DFT results

[r²SCAN with spin–orbit coupling] LiErO₂ (space group I4₁/amd), hole transport: highest power factor over relaxation time (300 K) = 59 ×10¹⁰ W/(m K² s), highest power factor over relaxation time (600 K) = 110 ×10¹⁰ W/(m K² s), highest power factor over relaxation time (900 K) = 130 ×10¹⁰ W/(m K² s)
[r2SCAN] YWN₃ (space group P2₁/m), at T = 600 K: lattice thermal conductivity (a) = 3.1 W/(m K), lattice thermal conductivity (b) = 6.5 W/(m K), lattice thermal conductivity (c) = 3.7 W/(m K)
[r²SCAN+rVV10 with HSE06 band edges] P63/mmc YSF(0001) on P-3m1 SrMg2Bi2(0001): valence offset (film less substrate) = -3.30 eV, conduction offset (film less substrate) = -0.33 eV
[r2SCAN] Hf₂NbGe (space group P4/mmm): electrons per atom (filled shells, Hf 5d) = 3.0, band centre from the Fermi level (filled shells, Hf 5d) = -1.80 eV, electrons per atom (filled shells, Nb 4d) = 4.3, band centre from the Fermi level (filled shells, Nb 4d) = -1.36 eV, electrons per atom (filled shells, Ge 4s) = 1.3, band centre from the Fermi level (filled shells, Ge 4s) = -9.03 eV
[r²SCAN with spin–orbit coupling] Na₂SrMnBr₈ (space group P2/m): spin magnetisation = 0.10 T
[r²SCAN+rVV10] C₂₂H₃₀N₄O₆ (space group P1̄): bulk modulus = 13 GPa
[r2SCAN] Ca₂TiO(PO₄)₂ (space group Cc): hole mass (at 16° from a) = 2.5 m_e, hole mass (at 16° from the normal to the ab plane) = 8.0 m_e, hole mass (along b) = 9.1 m_e
[PBEsol+DMFT] dimolybdenum nitride (space group P3̄1m): largest lasting moment of a d shell in the paramagnet = 0.124 μB, largest instantaneous moment of a d shell = 1.758 μB, mass enhancement of the quasiparticles = 1.141